Simulation summary

At the DFT-r2SCAN level, Ag2BiScS4 in P2/m shows an elastic stiffness C46 of -10.3 GPa.
At the r2SCAN+rVV10 level, triclinic C$_{20}$H$_{10}$CoN$_{12}$ in P$\bar{1}$ shows an elastic stiffness C11 of 32.5 GPa, an elastic stiffness C12 of 8.9 GPa, an elastic stiffness C13 of 9.4 GPa, an elastic stiffness C22 of 29.2 GPa, an elastic stiffness C23 of 12.3 GPa and an elastic stiffness C33 of 27.5 GPa.